| Compound | Space group | Case | Functional | Theoretical band gap [eV] | measured |
|---|---|---|---|---|---|
| MgO | Fm-3m | at 3 GPa | GW (G0W0@PBE) | 7.38 | MgO (Fm-3m) at ambient pressure: band gap 7.77 eV |